We ran r2SCAN+rVV10 on monoclinic Sr3Li4Si2N6 in C2/m and found that its effective hole mass mh* along the direction of smallest mass is 0.57 m0, its mh* along the heaviest direction is 9.56 m0, its magnitude of the exchange splitting of the valence band edge is 0.00 eV and its vertical energy spacing from the valence band edge to the next band below is 0.70 eV.